| crystal | symmetry | method | result |
|---|---|---|---|
| tetragonal VNi2Si2 | I4/mmm, no. 139 | optB86b-vdW | volume of the conventional unit cell (10 atoms) 123.7 Å³ |
| tetragonal CdHgZn2Se4 | P-42m, no. 111 | PBEsol | volume of the conventional unit cell 201.9 Å³; number of formula units Z 1 |
| cubic Ag2O | Pn-3m | r²SCAN | volume of the conventional unit cell 107.4 Å³; number of formula units Z 2 |
| orthorhombic Ba2AgInTe3 | Cmce, no. 64 | r2SCAN+rVV10 | volume of the conventional unit cell (Z = 8) 2066 Å³ |
| monoclinic SrScO | P2/m, no. 10 | PBEsol | volume of the conventional unit cell (Z = 16) 1218 Å³ |
| orthorhombic PrCu2Al | Cmcm, no. 63 | r²SCAN | volume of the conventional unit cell (Z = 4) 308.6 Å³ |
| Te2O5 | P21/c | HSE06 | volume of the conventional unit cell 409.9 Å³; number of atoms in the cell 28 |
| triclinic Sn6Te3SeS4 | P1, no. 1 | PET-OMat-S (machine-learned potential) | volume of the conventional unit cell (14 atoms) 419.8 Å³ |